Computed values

Cu<sub>2</sub>ZnSiTe<sub>2</sub>S<sub>2</sub> in C2, free holes | r²SCAN + SOC (remark: The undoped crystal's own electrons and holes change the coefficient by 10 μV/K or more up to 10¹⁸ per cm³ at 900 K, and the second set's often at heavier doping and lower temperature too. Those values hang on the gap, and on giving electrons and holes the same relaxation time. r2SCAN usually makes a gap too narrow. HSE06 gives these bands a gap of 1.66 eV) | thermopower S with 1e+18 carriers/cm³ at 600 K 668 μV/K | thermopower S with 1e+19 carriers/cm³ at 600 K 471 μV/K | thermopower S with 1e+20 carriers/cm³ at 600 K 288 μV/K | thermopower S with 1e+21 carriers/cm³ at 600 K 139 μV/K
SbSeI in Pnma, n-type carriers | r²SCAN + SOC | thermopower S with 1e+18 carriers/cm³ at 600 K -589 μV/K | thermopower S with 1e+19 carriers/cm³ at 600 K -392 μV/K | thermopower S with 1e+20 carriers/cm³ at 600 K -200 μV/K | thermopower S with 1e+21 carriers/cm³ at 600 K -46 μV/K
CaBi<sub>6</sub>V<sub>4</sub>O<sub>20</sub> in P-1, free holes | r²SCAN + SOC | thermopower S with 1e+18 carriers/cm³ at 600 K 722 μV/K | thermopower S with 1e+19 carriers/cm³ at 600 K 523 μV/K | thermopower S with 1e+20 carriers/cm³ at 600 K 324 μV/K | thermopower S with 1e+21 carriers/cm³ at 600 K 119 μV/K
gamma′-GaSe in R-3m, free holes | r²SCAN + SOC | thermopower S with 1e+18 carriers/cm³ at 600 K 519 μV/K | thermopower S with 1e+19 carriers/cm³ at 600 K 323 μV/K | thermopower S with 1e+20 carriers/cm³ at 600 K 145 μV/K | thermopower S with 1e+21 carriers/cm³ at 600 K 39 μV/K